Calculated properties

crystal  symmetry  functional  result
VFeRhPt  Pmmm  MACE-MPA-0 (machine-learned potential)  unit cell volume (4 atoms) 54.58 Å³; volume per atom 13.65 Å³
Hf2RuIr  Fm-3m  PBEsol  unit cell volume 267.2 Å³; number of atoms in the cell 16
Ga1 Si1  I-4m2  PBEsol  unit cell volume (4 atoms) 67.16 Å³
O4 Pd1 Ru1  Cmmm  SevenNet-0 (machine-learned potential)  unit cell volume 133.0 Å³; number of formula units Z 2
Al1 Ga1 S4 Sr1  P4/nbm  PET-OMat-S (machine-learned potential)  unit cell volume 340.3 Å³; number of formula units Z 2
ScTc  Pm-3m  r2SCAN  unit cell volume (2 atoms) 33.82 Å³; volume per atom 16.91 Å³
CaCuRhO4  Imma  r2SCAN  unit cell volume (Z = 4) 341.3 Å³; volume per atom 12.19 Å³
C40 TiSi2  P6222  PET-MAD-S 1.6 (machine-learned potential)  unit cell volume (9 atoms) 124.7 Å³
Ti3WSi4  Pmmm  PW91  unit cell volume 117.7 Å³; number of atoms in the cell 8; volume per atom 14.72 Å³
zirconium monoarsenide  Fm-3m  rSCAN  unit cell volume 162.2 Å³; number of formula units Z 4; volume per atom 20.27 Å³
Cs1 Te2 Tl1  I4/mcm  r2SCAN+rVV10  unit cell volume (16 atoms) 630.7 Å³
Ti2Pt2SiGe  P-4m2  r2SCAN  unit cell volume 103.1 Å³; number of formula units Z 1; volume per atom 17.18 Å³
Ga4 Pd3 Ru1 Sr2  P-4m2  PET-OMat-S (machine-learned potential)  unit cell volume 202.7 Å³; number of formula units Z 1
rock-salt gallium(II) telluride  Fm-3m  HSE06  unit cell volume 201.4 Å³; number of formula units Z 4
Ga1 Mg2  Pnnm  r2SCAN  unit cell volume (Z = 2) 119.7 Å³
Co2 Mn1 Ni9  P4/mmm  MEAM (force field)  unit cell volume (12 atoms) 133.0 Å³; volume per atom 11.09 Å³